First-principles data

compound & space group & method & remark & result \\
\hline
Ti3NbV8 & R3m & r2SCAN & - & field gradient Vzz (Nb) -2.19 ×10²¹ V/m²; field gradient's asymmetry (Nb) 0.00; quadrupole coupling size (Nb) 17.0 MHz; highest NQR line (Nb) 2.83 MHz \\
ordered Ba0.5Sr0.5ZrO3 & R3 & r2SCAN & - & mean electronic relative permittivity 3.849; long-wavelength refractive index (mean over directions) 1.962; birefringence (extraordinary less ordinary index) -0.101 \\
In2SnI2Br2 & C2/m & r2SCAN+rVV10 & - & distance to the next valence band 0.90 eV \\
zirconium pyrophosphate & Pnnm & r2SCAN & - & electron density of states mass 0.96 m_e; effective density of conduction states at 300 K 2.4e+19 per cm³; distance to the next conduction band 0.13 eV; hole mass 2.7 m_e; hole density of states mass 3.2 m_e; effective density of valence states at 300 K 1.4e+20 per cm³ \\
CuVMoI6 & Fdd2 & r2SCAN+U+rVV10 & - & formation energy -0.45 eV per atom \\
TlInP2Se6 & P-1 & B3LYP & it relaxed far from the starting structure & computed least direct gap 2.69 eV \\
C16H14O4S & P-1 & r2SCAN+rVV10 & - & electron density of states mass 12 m_e; effective density of conduction states at 300 K 1e+21 per cm³; distance to the next conduction band 0.00 eV; hole mass 7.6 m_e; hole density of states mass 10 m_e; effective density of valence states at 300 K 7.9e+20 per cm³ \\
PdPtZn6 & P4/mmm & r2SCAN & - & resistivity times mean free path along worst axis 9.12 ×10⁻¹⁶ Ω m² \\